[r2SCAN] AlRhTi (P6₃/mmc): N(EF) = 0.42 per eV per atom
[r2SCAN] Zr5RuSb2 (I4/mcm): N(EF) = 0.96 per eV per atom
[r²SCAN+rVV10] RhNiSr₂ (R3m): N(EF) = 1.13 per eV per atom
[r2SCAN] Ca₅Ge₃F (I4/mcm): N(EF) = 0.41 per eV per atom
[r2SCAN] PtCa₂Si₂ (C2/m): N(EF) = 0.39 per eV per atom
[r2SCAN] ScMn6Al6 (Imm2): N(EF) = 0.46 per eV per atom
[r2SCAN] Cu3SbS2 (C2/m): N(EF) = 0.51 per eV per atom
[r2SCAN] Sn₂Au₂Ca₃ (C2/m): N(EF) = 0.30 per eV per atom